Computed values

Calculations on tetragonal InO₆Sr₂Ta in I4/m, no. 87 with MACE-MPA-0 (machine-learned potential) yield a conventional cell volume (20 atoms) of 278.1 Å³.

Calculations on orthorhombic As₃SSc₄ in Cmmm, no. 65 with r²SCAN+rVV10 yield a unit cell volume (16 atoms) of 314.2 Å³.